Calculated properties

When Y5NiAg4 (space group P4/mmm, tetragonal) is calculated with DFT-r2SCAN, the field gradient Vzz (Ni) is 0.41 ×10²¹ V/m², the field gradient's asymmetry (Ni) is 0.00, the quadrupole coupling size (Ni) is 1.62 MHz and the highest NQR line (Ni) is 0.809 MHz.